## ScTi₂B₂N₂ [R3̄m, No. 166], spin-orbit: if heavy
r2SCAN results
resistivity at 300 K of a square wire 8 nm wide in r2SCAN, with any correction for spin-orbit coupling: 26.6 μΩ cm